Calculated properties

Al$_{2}$Ni (Fm-3m) by OFR2 → volume of the conventional unit cell (12 atoms) 178.0 Å³